We ran LDA on SiSSe in I-4m2 and found that its mean atomic volume is 21.7 Å3/atom.

When Rb₂LiPO₄ in Cmc2₁, orthorhombic is calculated with r2SCAN, the electron–LO-phonon coupling constant αe is 3.66, the electron polaron stabilization energy is 147 meV, the polaron effective mass m*p (electron) is 1.1 mₑ and the mean energy of the longitudinal polar phonons is 38 meV.

When BaAgGaSn2 in I-4m2 is calculated with r2SCAN, the density of states at the Fermi level is 0.25 per eV per atom.

We ran r2SCAN on Hf₄ZrN₄ in I4/m, tetragonal and found that its formation energy per atom is -1.73 eV atom⁻¹.

When Sc₂RuIr₃Si₄ in P4̄m2, tetragonal is calculated with r2SCAN, the bulk modulus B is 196 GPa.

We ran r²SCAN with HSE06 band edges on the H interstitial in zincblende MgS (in the growth that favours it most) and found that its defect formation energy at the valence band maximum (q = +1) is -0.21 eV, its defect formation energy at the valence band maximum (q = 0) is 2.83 eV and its defect formation energy at the valence band maximum (q = -1) is 4.84 eV.

We ran r2SCAN on Mg₂SbN in P6₃/mmc, hexagonal and found that its ⟨V_Bader⟩(Mg) is 5.6 Å^3, its ⟨V_Bader⟩(Sb) is 34.8 Å^3 and its ⟨V_Bader⟩(N) is 20.7 Å^3.

When Ga2Te2Se in Imm2 is calculated with r²SCAN+rVV10, the me* is 0.33 mₑ.

When Nb₂V₄C₃P₃ in C2/c, monoclinic is calculated with r2SCAN, the reflectance at 450 nm is 47 %, the reflectance at 550 nm is 51 %, the reflectance at 633 nm is 52 % and the reflectance at 650 nm is 53 %.

When conduction-band electrons in beta-HfB₂O₅ is calculated with HSE06 + spin-orbit coupling, the Seebeck coefficient S at T = 900 K and doping concentration 1e+18 cm⁻³ is -766 uV/K, the Seebeck coefficient S at T = 900 K and doping concentration 1e+19 cm⁻³ is -568 uV/K, the Seebeck coefficient S at T = 900 K and doping concentration 1e+20 cm⁻³ is -371 uV/K and the Seebeck coefficient S at T = 900 K and doping concentration 1e+21 cm⁻³ is -184 uV/K.

When cubic MnZrF₆ is calculated with r2SCAN, the magnetic moment is 0.62 μ_B/atom.

When ZnGa2SiAs4 in I-42m is calculated with r²SCAN + spin-orbit coupling, the intrinsic a-axis thermopower at 600 K is -541 uV/K, the intrinsic a-axis thermopower at 900 K is -362 uV/K, the intrinsic Scc(600 K) is -434 uV/K and the intrinsic Scc(900 K) is -249 uV/K.

When Mn₂TiO₆ in P3̄1m, trigonal is calculated with r²SCAN+U, the bulk modulus B is 243 GPa.

We ran r2SCAN on V₂Mn₂Ga in I4mm, tetragonal and found that its μ0M is 0.18 T and its spin polarization ratio at the Fermi level is 24 %.

When C₇H₉AgF₄O₄S₂ in P1̄, triclinic is calculated with r²SCAN+rVV10, the me* is 14.00 mₑ.

When conduction-band electrons in double perovskite Ba₂HoNbO₆ is calculated with r²SCAN + spin-orbit coupling, the Seebeck coefficient S at T = 900 K and doping concentration 1e+18 cm⁻³ is -773 uV/K, the Seebeck coefficient S at T = 900 K and doping concentration 1e+19 cm⁻³ is -575 uV/K, the Seebeck coefficient S at T = 900 K and doping concentration 1e+20 cm⁻³ is -376 uV/K and the Seebeck coefficient S at T = 900 K and doping concentration 1e+21 cm⁻³ is -180 uV/K.

We ran r2SCAN on MnCmOTe₂ in C2/m, monoclinic and found that its mean atomic volume is 22.9 Å3/atom.

We ran PBEsol on GaAl₂P₂Sb in Imm2, orthorhombic and found that its mean atomic volume is 23.0 Å3/atom.

We ran r²SCAN+rVV10 on Al₆Sb₄Te₃ in Imm2, orthorhombic and found that its bulk modulus B is 35 GPa.

When SrAg2Sb2 in I4/mmm is calculated with r²SCAN+rVV10, the N_4d(EF) of Sr in states/(eV·Sr atom) is 0.39, the N_4d(EF) of Ag in states/(eV·Ag atom) is 0.063, the N_5s(EF) of Sb in states/(eV·Sb atom) is 0.075 and the N_5p(EF) of Sb in states/(eV·Sb atom) is 0.60.

When SrGeF4 in P4/nmm is calculated with r²SCAN+rVV10, the vertical distance between the top and bottom atoms of a layer is 7.40 Å, the layer strain upon isolation from the bulk is 0.0 %, the layer-to-layer distance in the crystal is 9.84 Å and the shortest interlayer contact distance d_min is 3.53 Å.

When RbTlCuBr6 in P1 is calculated with r²SCAN+U+rVV10, the formation energy per atom is -0.83 eV atom⁻¹.

We ran PBEsol on Ti₈Pt₈InSi₇ in F4̄3m, cubic and found that its Wulff-averaged surface energy is 1.84 J m-2, its equilibrium crystal shape (ECS) flatness is 1, its elongation of the equilibrium morphology is 1, its sphericity of the Wulff shape is 0.92 and its ΔEf (5 nm particle) is -0.655 eV atom⁻¹.

When Li₃Pt₂P in I4₁/amd, tetragonal is calculated with r2SCAN, the lightness (L*) is 77, the a* (CIELAB colour) is -1, the b* (CIELAB color) is -3 and the chroma C* is 3.